First-principles data

Formula, Symmetry, Method, Result
BaPa₂O₆, Fm3̄m, r²SCAN, cell volume V 657.4 Å³; number of formula units Z 4
MgBe₂SeS₂, Imm2, r²SCAN+rVV10, cell volume 211.7 Å³; number of formula units Z 2
Ag₂Mo₃Te₆, P3̄1m, r²SCAN+rVV10, volume of the unit cell (Z = 2) 525.6 Å³; volume per atom 23.89 Å³
YScIn2N4, C2/m, r²SCAN, conventional cell volume (16 atoms) 205.0 Å³
Cd₃HgS₃Se, Pm, HSE, cell volume V 211.7 Å³; number of formula units Z 1
La₄BiSb, Cmmm, SevenNet-l3i5 (machine-learned potential), volume of the conventional unit cell (24 atoms) 810.5 Å³
sphalerite (ZnS), -, WC, cell volume (8 atoms) 153.7 Å³
L21 ScNi₂In, -, GGA-PBEsol, cell volume 236.4 Å³; number of atoms in the cell 16; volume per atom 14.78 Å³
RbHg3Br7, C2/m, r²SCAN+rVV10, unit cell volume (22 atoms) 698.1 Å³
Li₄ZnCd₃As₄, P4̄3m, GGA-PBEsol, volume of the conventional unit cell 232.6 Å³; number of formula units Z 1
YSc₁₅Mo₈O₄₈, Fmm2, r²SCANh, unit cell volume 3370 Å³; number of formula units Z 4
CdGa₄As₄Se, R3m, GGA-PBEsol, "volume of the unit cell (hexagonal axes, Z = 3) 708.4 Å³"
Pb₂MnHgO₄, P4/mmm, PET-OMat-S (machine-learned potential), conventional cell volume 148.7 Å³; number of atoms in the cell 8; volume per atom 18.59 Å³
Cd₃W₄Se₈Cl₆, P312, r²SCAN, conventional cell volume 523.7 Å³; number of atoms in the cell 21
K₂NaPb₂Cl₈, P1̄, r²SCAN, unit-cell volume (13 atoms) 470.4 Å³
L21 LuCu₂In, -, GGA-PBEsol, unit cell volume (Z = 4) 267.6 Å³
Li2VCoP2, P-4m2, SevenNet-l3i5 (machine-learned potential), cell volume V (6 atoms) 84.30 Å³
Mo₃ZrNb₂N₆, P3m1, PET-OMat-S (machine-learned potential), cell volume V (12 atoms) 130.5 Å³
Ga₂Sn₂O₅, Pbcn, r²SCAN, conventional cell volume (36 atoms) 514.4 Å³
BaZnInSn, R3m, GGA-PBEsol, cell volume (hexagonal axes) 348.9 Å³; number of formula units Z 3; volume per atom 29.07 Å³
Cd₂TeCl₂, P3̄m1, r²SCAN+rVV10, unit cell volume 131.0 Å³; number of formula units Z 1; volume per atom 26.21 Å³
TiCrN₂, Fd3̄m, GGA-PBEsol, unit-cell volume (64 atoms) 569.5 Å³
Ca₂AcAsO₆, R3, GGA-PBEsol, unit-cell volume (hexagonal axes) 383.1 Å³; number of atoms in the cell 30
ordered Mg₀.₇₅Zn₀.₂₅Te, I4̄2m, HSE, volume of the unit cell (16 atoms) 521.9 Å³; volume per atom 32.62 Å³